First-principles data

Task: estimate the r²SCAN+rVV10 result for a-In0.58Si0.25Mg0.17O1.54 (remark: a learned potential made the glass).
Answer: minimum thermal conductivity at room temperature (Cahill-Pohl model) 0.99 W/m-K, high-temperature k_min from the Cahill model 1.1 W/m-K, longitudinal speed of sound 5.37 km s⁻¹ and transverse acoustic velocity 2.81 km s⁻¹

Q: What does r²SCAN give for orthorhombic Ca2PdZn2 (space group Immm)?
A: The calculated energy gap is 0.0 eV.

Task: estimate the r²SCAN+U result for tetragonal PdCrSbO6 (space group P42nm) (T = 600 K).
Answer: κ_L along a 10 W/m-K, κ_L,b 10 W/m-K and lattice thermal conductivity κ_l in the c direction 15 W/m-K

Q: What does r²SCAN give for rhombohedral Mg4Pd3 (space group R-3)?
A: The imaginary dielectric function ε_2 (interband only) at 3 eV is 7.8 and the imaginary dielectric function ε_2 (interband only) at 5 eV is 4.2.